* argutite (germanium dioxide), +0.5% strain applied along the [100] axis: DFT (PBEsol) computed band gap 1.6 eV [expt.: unstrained GeO2 (rutile, P42/mnm): band gap 4.68 eV]
* Rh3Ni (Pmmm): DFT (r2SCAN) site moments (Ni) 0.87 μB
* InLu2 (P63/mmc), (0001) surface plane, outermost layer LuIn, subsurface Lu and, on the other side, outermost layer Lu, subsurface LuIn: DFT (r2SCAN) mean surface energy 1.28 J/m², mean tensile surface stress averaged over directions 1.1 N/m
* SnCsSe3 (P-1), (100) surface plane, film 5.9 angstroms in thickness: DFT (r2SCAN) surface electron affinity 3.1 eV
* Cu4Hf3Si4 (Immm): DFT (r2SCAN) field gradient Vzz (Cu) -1.91 ×10²¹ V/m², field gradient's asymmetry (Cu) 0.63, quadrupole coupling size (Cu) 10.2 MHz, highest NQR line (Cu) 5.42 MHz
* SnMg2Y3 (P-3m1): DFT (r2SCAN) formation energy -0.4 eV per atom
* SnSeS (C2/m): r2SCAN+rVV10 isochoric specific heat at 298 K 0.304 J/(g K)
* BaSrBiSbO6 (F-43m): DFT (r2SCAN) formation energy -2.2 eV per atom
* ZnCdTe2 (Pmm2), +1% biaxial strain parallel to (001): hybrid DFT (HSE06) lowest optical phonon at the zone centre (negative if imaginary) 29.96 cm⁻¹
* CsTl2NbTe4 (I-42m), (001) surface, 4.5 Å film: DFT-LDA surface ionization energy 5.5 eV
* K4CdBi2 (R-3m), (11-20) surface, 12.2 Å film: DFT (PBEsol) surface electron affinity 2.7 eV
* DyH2 (111)/Si3Ge (112) [diamond structure (110)] junction: r2SCAN+rVV10 shortest distance across 2.79 Å, interface dipole -2.08 eV